DFT results

We ran a photovoltaic cell's simulation (drift-diffusion, with HSE06's gap and AMSET on r2SCAN's bands) on MgCdGe2P4 in P2221 and found that its cell efficiency under the laser at 520 nm is 52.9 %, its fill factor under the laser at 520 nm is 86 %, its short-circuit current per watt under the laser at 520 nm is 399 mA/W and its open-circuit voltage under the laser at 520 nm is 1.54 V.